Computed values

[r2SCAN meta-GGA] tetragonal In3RhTi4 in P4/mmm, #123: Re(ε) at 633 nm = 2.1, absorptive part ε2 of the complex permittivity for 633 nm light = 20
[r2SCAN meta-GGA] orthorhombic Zn5RuHf6 in Cmmm, #65: Re(ε) at 633 nm = 3.2, absorptive part ε2 of the complex permittivity for 633 nm light = 26